## MnBiKBr6 (space group P-31c)
r²SCAN+U+rVV10 results
average spin moment per Mn atom including induced moments: 5 μ_B

## Ni2Cr (space group I4/mmm)
r²SCAN results
average spin moment per Cr atom including induced moments: 3.67 μ_B

## VAl2Ac3O9 (space group P-3m1)
r²SCAN+U results
average spin moment per V atom including induced moments: 2 μ_B

## Bi2TiZr2Sc (space group I4mm)
r²SCAN results
average spin moment per Ti atom including induced moments: 1.94 μ_B